Calculated properties

* AlScY2N4 in C2/m, under uniaxial strain of +2% in the [010] direction: HSE06 computed band-gap energy 1.3 eV